First-principles data

formula, space group, case, theory, remark, result
RbNpSeS, R3m, -, r²SCAN+rVV10, -, effective hole mass parallel to the ab plane 0.96 mₑ
FeCdGe2As4, I-4, -, EV93, -, N(E) within ~0.2 eV of E_F 0.394 states/eV per atom; spin polarization near the Fermi level -46.60 %; maximum site-projected spin moment 3.091 Bohr magnetons
tetragonal Co8Pd, "I4/mmm, no. 139", -, r²SCAN, -, Im ε_inter at ħω = 3 eV 15; Im ε_inter at ħω = 5 eV 4.7
Zr2Pt2Cu2InAl, P-4m2, -, r²SCAN, -, Im ε_inter at ħω = 0.5 eV 2.5; Im ε_inter at ħω = 0.75 eV 4.2; Im ε_inter at ħω = 1 eV 21; Im ε_inter at ħω = 1.25 eV 38; Im ε_inter at ħω = 1.5 eV 33; Im ε_inter at ħω = 2 eV 15
cubic Na2LiSb, "F-43m, no. 216", -, MACE-MPA-0+D3(BJ) (machine-learned potential), -, isotropic aggregate V_P 4.353 km s⁻¹; S-wave velocity of the polycrystalline material 2.517 km s⁻¹; θ_D from elastic constants 298.5 K
monoclinic Sr2MgIn3, "Cm, no. 8", -, HSE06, -, atomic volume 30.3 A^3/atom
YAg3Sc2Se6, C2/m, -, r²SCAN, -, average vibrational frequency of the silver atoms 48 cm^-1; average vibrational frequency of the yttrium atoms 130 cm^-1; average vibrational frequency of the scandium atoms 174 cm^-1; average vibrational frequency of the selenium atoms 129 cm^-1
alpha-quartz germanium oxide, "P3_121, no. 152", Ge monovacancy adjacent to an O monovacancy, r²SCAN, the host may rearrange around v_Ge–v_O(-4); v_Ge–v_O(-4) may not be converged; v_Ge–v_O can rearrange into a lower defect, metastable E(−3/−4) - E_VBM 4.20 eV
monoclinic ZrSe3 (zirconium triselenide), "P2_1/m, no. 11", -, r²SCAN, -, hole Fröhlich polaron binding energy 12 meV; large-polaron binding energy for electrons 15 meV
monoclinic La2SeSF2, "P2_1/m, no. 11", superlattice with a 2 + 2 repeat, HSE06, -, atomic volume 19.7 A^3/atom
orthorhombic CaAu4Si2, "Cmmm, no. 65", -, r²SCAN, -, main component V_zz of the EFG tensor at Ca -1.06 ×10²¹ V/m²; EFG asymmetry (Ca) 0.63; magnitude of C_Q(Ca) 1.05 MHz; maximum calcium nuclear quadrupole resonance (NQR) frequency 0.215 MHz; EFG asymmetry (Si) 0.05
orthorhombic Sr2Zn4InGaGe2, "Amm2, no. 38", with the lattice vectors of Sr2Zn4AlGaGe2, r²SCAN, -, N(E) within ~0.2 eV of E_F 0.226 states/eV per atom
Sr2SmSbO6, P21/c, at 600 K, r²SCAN, -, ω at 50% κ_ph accumulation (100 nm grains) 65 cm^-1; ω at 90% κ_ph accumulation (100 nm grains) 283 cm^-1
johachidolite CaAlB3O7, -, -, r²SCAN, -, √⟨u²⟩ per Cartesian component for Ca at 298 K 0.089 Å; √⟨u²⟩ per Cartesian component for Al at 298 K 0.056 Å; √⟨u²⟩ per Cartesian component for B at 298 K 0.058 Å; √⟨u²⟩ per Cartesian component for O at 298 K 0.062 Å
BiCrS2, R-3m, -, r²SCAN, -, CIE L* 71; color coordinate a* -2; b* 1; C* 3
tetragonal SrNi2Zn2, "I4/mmm, no. 139", -, r²SCAN, -, ε_1 at 633 nm -7.4; imaginary part of the dielectric function at 633 nm 22